Calculated properties

With r2SCAN, we obtain for NaZn4As3 (space group R-3m) a dNN(Zn–As) of 2.44 Å and a dNN(Na–As) of 3.09 Å.

Calculations on SrCaTi2O6 (space group Cmcm) with r2SCAN yield a dNN(Ti–O) of 1.95 Å, a dNN(Ca–O) of 2.41 Å and a dNN(Sr–O) of 2.59 Å.

With r²SCAN+rVV10, we obtain for CsK2Na3I6 (space group C2/m) a dNN(Na–I) of 3.18 Å, a dNN(K–I) of 3.50 Å and a dNN(Cs–I) of 3.66 Å.

Calculations on BaAu2ZnIn (space group I-4m2) with r2SCAN yield a dNN(Au–In) of 2.75 Å, a dNN(Au–Zn) of 2.75 Å and a dNN(Ba–Au) of 3.52 Å.

With r2SCAN, we obtain for FeRh3Ga4 (space group P4/mmm) a dNN(Fe–Ga) of 2.57 Å and a dNN(Rh–Ga) of 2.58 Å.

With r²SCAN+rVV10, we obtain for Ba2CeAlS5 (space group Cmc21) a dNN(Al–S) of 2.20 Å, a dNN(Ce–S) of 2.72 Å and a dNN(Ba–S) of 3.12 Å.

With r2SCAN, we obtain for Ba2IrPdGe (space group P4/nmm) a dNN(Ir–Ge) of 2.50 Å and a dNN(Ba–Pd) of 3.08 Å.

Calculations on C12H9Cl3INO (space group P-1) with r²SCAN+rVV10 yield a dNN(C–I) of 2.10 Å.

With r2SCAN, we obtain for melilite-type Pb2ZnSi2O7 a dNN(Si–O) of 1.60 Å, a dNN(Zn–O) of 1.96 Å and a dNN(Pb–O) of 2.29 Å.

Calculations on Y2BiTe (space group R-3m) with r²SCAN+rVV10 yield a dNN(Y–Bi) of 3.10 Å and a dNN(Y–Te) of 3.12 Å.

Calculations on Ta2AuC (space group R-3m) with r2SCAN yield a dNN(Ta–C) of 2.17 Å and a dNN(Ta–Au) of 2.90 Å.

With r2SCAN, we obtain for ScRu4Ga3 (space group Pmmm) a dNN(Ru–Ga) of 2.54 Å and a dNN(Sc–Ru) of 2.63 Å.

Calculations on HfPdCuAl (space group P-6m2) with r2SCAN yield a dNN(Cu–Al) of 2.51 Å, a dNN(Pd–Al) of 2.58 Å and a dNN(Hf–Pd) of 2.73 Å.

With r²SCAN+U, we obtain for NaFeTc2O8 (space group C2/m) a dNN(Tc–O) of 1.71 Å, a dNN(Fe–O) of 2.04 Å and a dNN(Na–O) of 2.42 Å.

Calculations on K2Pb2Te2Se (space group C2/m) with r²SCAN+rVV10 yield a dNN(Pb–Se) of 2.91 Å, a dNN(Pb–Te) of 3.04 Å and a dNN(K–Se) of 3.25 Å.

Calculations on PuMgBe2H8 (space group P-3) with r2SCAN yield a dNN(Be–H) of 1.42 Å, a dNN(Mg–H) of 1.91 Å and a dNN(Pu–H) of 2.47 Å.

Calculations on PdAu2Sn3 (space group R-3c) with r2SCAN yield an Au–Au nearest-neighbor distance of 2.78 Å and a dNN(Pd–Sn) of 2.79 Å.

Calculations on MgIr2In4 (space group R-3m) with r2SCAN yield a dNN(Mg–Ir) of 2.61 Å and a dNN(Ir–In) of 2.71 Å.

With r²SCAN+rVV10, we obtain for C10H12CuN4O6 (space group P-1) a dNN(O–H) of 0.97 Å, a dNN(N–H) of 1.02 Å, a dNN(C–H) of 1.07 Å, a dNN(C–O) of 1.23 Å, a dNN(C–N) of 1.33 Å and a dNN(Cu–N) of 1.96 Å.

With r2SCAN, we obtain for Ba2ZnO3 (space group C2/c) a dNN(Zn–O) of 1.88 Å and a dNN(Ba–O) of 2.63 Å.

With r²SCAN+rVV10, we obtain for PdGeSe3 (space group C2/m) a dNN(Ge–Se) of 2.37 Å and a dNN(Pd–Se) of 2.45 Å.

With r2SCAN, we obtain for WNi3Rh4 (space group Pmma) a dNN(Ni–Rh) of 2.54 Å and a dNN(W–Rh) of 2.62 Å.

Calculations on Ba3GaS4Cl (space group Pnma) with r²SCAN+rVV10 yield a dNN(Ga–S) of 2.23 Å, a dNN(Ba–S) of 3.03 Å and a dNN(Ba–Cl) of 3.14 Å.

With r2SCAN, we obtain for La2WO4(TeO3)2 (space group C2/c) a dNN(W–O) of 1.79 Å, a dNN(Te–O) of 1.88 Å and a dNN(La–O) of 2.43 Å.

With r²SCAN+rVV10, we obtain for Cs2PoBr4Cl2 (space group I4/mmm) a dNN(Po–Cl) of 2.61 Å, a dNN(Po–Br) of 2.76 Å and a dNN(Cs–Br) of 3.82 Å.

With r2SCAN, we obtain for Rb2Cu3HgF12 (space group C2/m) a dNN(Cu–F) of 1.86 Å, a dNN(Hg–F) of 2.31 Å and a dNN(Rb–F) of 2.80 Å.

Calculations on La2RhIn (space group Cmcm) with r2SCAN yield a dNN(La–Rh) of 2.82 Å and a dNN(Rh–In) of 2.83 Å.

With r2SCAN, we obtain for NiIr5Zn6 (space group Cmmm) a dNN(Ir–Zn) of 2.55 Å and a dNN(Ni–Zn) of 2.56 Å.

Calculations on V2B (space group Fddd) with r2SCAN yield a B–B nearest-neighbor distance of 2.19 Å and a dNN(V–B) of 2.27 Å.

Calculations on PrSbO4 (space group P21/c) with r2SCAN yield a dNN(Sb–O) of 1.94 Å and a dNN(Pr–O) of 2.35 Å.

Calculations on Ta2NbSe6 (space group C2/m) with r²SCAN+rVV10 yield a dNN(Ta–Se) of 2.50 Å and a dNN(Nb–Se) of 2.63 Å.

With r2SCAN, we obtain for ZnNbF6 (space group P-1) a dNN(Nb–F) of 1.96 Å and a dNN(Zn–F) of 2.00 Å.